First-principles data

LiNiO2 in C2/m / r²SCAN+U / bulk elastic modulus: 136 GPa
AlBNAs in R3m, at 2 GPa / rev-vdW-DF2 / volume per atom: 12 Å3/atom
NbHfPb<sub>2</sub>O<sub>6</sub> in P4/mmm, #123 / GGA-PBE / elastic tensor component C<sub>33</sub>: 294.4 GPa / elastic tensor component C<sub>44</sub>: 31.52 GPa
AuPt in Pm, #6 / GGA-PBE / volume per atom: 17 Å3/atom